DFT results

- NaCr(SeO3)2 in P3: r2SCAN+U volume of the unit cell 415.8 Å³, number of formula units Z 3
- hcp Ru in P63/mmc: PBEsol volume of the unit cell (2 atoms) 26.59 Å³
- CdIr2Ge2 in I4/mmm: PBEsol volume of the unit cell (Z = 2) 171.8 Å³, volume per atom 17.18 Å³
- Cr8Co6PdPt in P2/m: PBEsol volume of the unit cell 190.6 Å³, number of atoms in the cell 16
- V3Pt in P4/mmm: PBE volume of the unit cell 55.76 Å³, number of atoms in the cell 4, volume per atom 13.94 Å³
- RuB3 in P-6m2: r2SCAN volume of the unit cell (16 atoms) 132.3 Å³
- RaHfN2 in P4/nmm: r2SCAN volume of the unit cell 150.0 Å³, number of formula units Z 2, volume per atom 18.75 Å³
- Hf2Si in I4/mcm: HSEsol volume of the unit cell 219.2 Å³, number of formula units Z 4
- La2Au4ZnCd3 in C222: r2SCAN volume of the unit cell 456.0 Å³, number of atoms in the cell 20, volume per atom 22.80 Å³
- Ga4AsSb3 in Pmm2: MACE-MPA-0 (machine-learned potential) volume of the unit cell 226.1 Å³, number of atoms in the cell 8
- Ta3V2N5 in P-6m2: r2SCAN volume of the unit cell (Z = 1) 99.42 Å³
- Hg3ZnTe4 in R3m: PBEsol+D3(BJ) volume of the unit cell (hexagonal axes, 24 atoms) 786.4 Å³, volume per atom 32.77 Å³